Simulation summary

## Fe2Sr2OSe2F2 (space group I4/mmm), at 4 GPa
DFT (r2SCAN) results
minimum optical phonon frequency ω_min at the Γ point (imaginary modes negative): 83.47 1/cm